First-principles data

## YCu2ScTe4 [No. 10]
HSE results
calculated energy gap: 0.73 eV

## Cu6ScO8Cl [Fm-3m]
r²SCAN results
calculated energy gap: 0.00 eV

## SrIr2Si2 [No. 139], -1.5% uniaxial strain parallel to [100]
HSE results
calculated energy gap: 0.00 eV

## BaZnSe2 [Pnma]
r²SCAN+rVV10 results
calculated energy gap: 2.23 eV

## Rb2Hf2O5 [C2/m]
HSE results
calculated energy gap: 5.14 eV

## stannite-type AZTS
DD-RSH-CAM with spin-orbit coupling results
calculated energy gap: 1.76 eV

## Mg2RuH6 [No. 225], +1% uniaxial strain parallel to [111]
HSE results
calculated energy gap: 4.55 eV

## ScSbS3 [No. 161]
HSE results
calculated energy gap: 2.33 eV

## Na3LiPu2O6 [No. 12]
r²SCAN results
calculated energy gap: 1.15 eV

## CuAuCdGeS3Te [No. 1]
HSEsol results
calculated energy gap: 0.85 eV

## CsKIBr [No. 160]
r²SCAN+rVV10 results
calculated energy gap: 4.35 eV

## Zr5CdIn3 [No. 193]
r²SCAN results
calculated energy gap: 0.00 eV

## OsGaAl [No. 107]
MN12-SX results
calculated energy gap: 0.80 eV

## Zn0.5Co0.5PtF6 [No. 148], random alloy
HSE results
calculated energy gap: 3.41 eV

## RhLiZnGa [No. 6]
MVS results
calculated energy gap: 0.00 eV

## rhombohedral elemental antimony [No. 166], -0.5% (11-20) biaxial strain
r²SCAN+D3(BJ)-ATM results
calculated energy gap: 0.00 eV
measured: unstrained Sb (amorphous): band gap 0.1 eV

## Rb2MgI4 [No. 139]
HSE results
calculated energy gap: 3.53 eV

## NiBe3 [No. 139]
GGA-PBEsol results
calculated energy gap: 0.00 eV

## SrLa2O4 [No. 227]
HSE results
calculated energy gap: 5.14 eV

## LiTcO2F4 [No. 113]
HSE results
calculated energy gap: 4.18 eV

## Li3V(PO4)2 [No. 2]
HSE results
calculated energy gap: 3.44 eV

## Cu2Al2Te3Se [No. 5]
HSE results
calculated energy gap: 2.05 eV

## (110)-oriented Sr5MgIn4 surface [No. 123], 8.6 Å thick film
GGA-PBEsol results
calculated energy gap: 0.00 eV

## Ti2CBi [No. 194]
r²SCAN results
calculated energy gap: 0.00 eV

## C4H7Al3FN2O12P3 [No. 2]
HSE results
calculated energy gap: 6.14 eV

## Fe2OF3 [No. 8]
HSE results
calculated energy gap: 1.56 eV

## Fe5Ir [Cmmm], at 5 GPa
GGA-PBEsol results
calculated energy gap: 0.00 eV

## Nb5Ir4Au [No. 123]
r²SCAN results
calculated energy gap: 0.00 eV

## K2CrMoN4 [No. 1]
HSE results
calculated energy gap: 1.28 eV

## ZrWMo2O8 [No. 36]
HSE results
calculated energy gap: 2.06 eV

## Ac2SnI2 [No. 166]
HSE results
calculated energy gap: 0.71 eV

## MgNi2Fe3Sb(PO4)6 [No. 1]
HSE results
calculated energy gap: 1.67 eV